First-principles data

Pb6S5 (C2/m, No. 12), electron carriers; r²SCAN + spin-orbit coupling (remark: The undoped crystal's own electrons and holes change the coefficient by 10 μV/K or more up to 10²¹ per cm³ at 300 K, up to 10²¹ at 600 K and up to 10²¹ at 900 K, and the second set's often at heavier doping and lower temperature too. Those values hang on the overlap, and on giving electrons and holes the same relaxation time. r2SCAN can close a real gap. HSE06 gives these bands no gap); highest power factor over relaxation time (300 K) 14 ×10¹⁰ W/(m K² s); highest power factor over relaxation time (600 K) 25 ×10¹⁰ W/(m K² s); highest power factor over relaxation time (900 K) 20 ×10¹⁰ W/(m K² s)
AlAsO4 (I-4), electrons; r²SCAN + spin-orbit coupling; highest power factor over relaxation time (300 K) 3.1 ×10¹⁰ W/(m K² s); highest power factor over relaxation time (600 K) 8.6 ×10¹⁰ W/(m K² s); highest power factor over relaxation time (900 K) 15 ×10¹⁰ W/(m K² s)
Ba2Te3 (P-1, No. 2), electron carriers; HSE06 + spin-orbit coupling; highest power factor over relaxation time (300 K) 16 ×10¹⁰ W/(m K² s); highest power factor over relaxation time (600 K) 48 ×10¹⁰ W/(m K² s); highest power factor over relaxation time (900 K) 84 ×10¹⁰ W/(m K² s)
AsS2 (C2), electrons; r²SCAN + spin-orbit coupling; highest power factor over relaxation time (300 K) 9.7 ×10¹⁰ W/(m K² s); highest power factor over relaxation time (600 K) 25 ×10¹⁰ W/(m K² s); highest power factor over relaxation time (900 K) 36 ×10¹⁰ W/(m K² s)
Ta2PdS6 (C2/m), electrons; HSE06 + spin-orbit coupling; highest power factor over relaxation time (300 K) 28 ×10¹⁰ W/(m K² s); highest power factor over relaxation time (600 K) 47 ×10¹⁰ W/(m K² s); highest power factor over relaxation time (900 K) 62 ×10¹⁰ W/(m K² s)
SrC2O2N2 (R3c), holes; r²SCAN + spin-orbit coupling; highest power factor over relaxation time (300 K) 19 ×10¹⁰ W/(m K² s); highest power factor over relaxation time (600 K) 15 ×10¹⁰ W/(m K² s); highest power factor over relaxation time (900 K) 16 ×10¹⁰ W/(m K² s)
NaBr·2H2O (P2_1/c, No. 14), electron carriers; r²SCAN + spin-orbit coupling; highest power factor over relaxation time (300 K) 2.7 ×10¹⁰ W/(m K² s); highest power factor over relaxation time (600 K) 7.6 ×10¹⁰ W/(m K² s); highest power factor over relaxation time (900 K) 14 ×10¹⁰ W/(m K² s)
Cu3Ag3P2S8 (P1, No. 1), electron carriers; HSE06 + spin-orbit coupling; highest power factor over relaxation time (with a coefficient of at least 100 microvolt per K, 300 K) 2.0 ×10¹⁰ W/(m K² s); highest power factor over relaxation time (with a coefficient of at least 100 microvolt per K, 600 K) 9.9 ×10¹⁰ W/(m K² s)